We ran r2SCAN+rVV10 with HSE06 band edges on cubic HfO2(111) deposited on SiC2N4(111) and found that its VBM of the film relative to the substrate is -1.11 eV and its CBM of the film relative to the substrate is -1.24 eV.
When BaSr2MoN4 (barium strontium molybdenum nitride) (Pmn21, No. 31) is calculated with DFT (r2SCAN), the mean Bader basin volume V_Bader of Ba is 28.1 Å³, the mean Bader basin volume V_Bader of Sr is 19.6 Å³, the mean Bader basin volume V_Bader of Mo is 12.7 Å³ and the mean Bader basin volume V_Bader of N is 20.5 Å³.
We ran DFT (r2SCAN) on Fe2AlSi2 (P-3m1) and found that its average volume per atom is 12 Å³/atom.
As measured, UBi (Fm-3m) has a formation enthalpy of -73.6 kJ/mol, or -0.381 eV/atom (298 K). When UBi (Pm-3m) is calculated with r2SCAN+rVV10, the formation energy per atom is -0.3 eV/atom.